Computed values

r2SCAN predicts that CsNp3O9 [P6/mmm, no. 191] has a mh (∥ ab) of 16 mₑ and a c-axis hole effective mass of 25 mₑ.